First-principles data

formula	symmetry	functional	result
RbO	Immm	MACE-MPA-0 (machine-learned potential)	volume of the unit cell 184.9 Å³; number of atoms in the cell 8
V2Sn3S10	C2/m	r2SCAN+D3(BJ)	volume of the unit cell (Z = 2) 636.1 Å³
BaLaMnO4	I4mm	r²SCAN	volume of the unit cell 200.7 Å³; number of atoms in the cell 14
Cs2LaRuO6	Fm-3m	BEEF-vdW	volume of the unit cell (Z = 4) 675.1 Å³
Ca3Y3P3TeS2	Cm	r²SCAN	volume of the unit cell 593.6 Å³; number of formula units Z 2
CoCu3Ni3	Imm2	PBEsol	volume of the unit cell 150.6 Å³; number of formula units Z 2
Au3TlSi	Pm-3m	r²SCAN	volume of the unit cell (Z = 1) 113.9 Å³
ScNiIr6	Fm-3m	PBEsol	volume of the unit cell (Z = 4) 449.3 Å³